| compound | space group | theory | onset of interband transitions [eV] | solar absorptance α_s (opaque) [%] | VLT (10 nm film) [%] | width of the photon-energy range with hyperbolic dispersion [eV] | interband ε_2 averaged over 800–2500 nm |
|---|---|---|---|---|---|---|---|
| HfTeSe | #11 | r²SCAN+rVV10 | 0.98 | 59 | 35 | 0.00 | 3.3 |